Na3V(SO4)3 (P-1) | r2SCAN+U | elastic constant (C45) -2.2 GPa | elastic constant (C46) 0.1 GPa | elastic constant (C56) -0.5 GPa
triclinic NaTiSi<sub>2</sub>O<sub>6</sub> | r2SCAN+U | elastic constant (C44) 46.3 GPa | elastic constant (C55) 63.4 GPa | elastic constant (C66) 63.2 GPa | elastic constant (C14) 4.7 GPa | elastic constant (C15) -32.3 GPa | elastic constant (C16) -26.9 GPa